Compound, Space group, Method, Direct-transition absorption onset at α = 1 × 10⁴ cm⁻¹ [eV], Computed E_onset − Eg [eV], Direct-transition absorption onset at α = 10 × 10⁴ cm⁻¹ [eV], Direct optical absorption coefficient α at λ = 589 nm [per μm], Maximum theoretical PV efficiency for a 0.5-micrometer-thick absorber (direct absorption only) [%]
Gd4Si3S12, R3c, r2SCAN shifted to the HSE06 gap, 3.21, 0.14, 3.78, 0.00, 2.7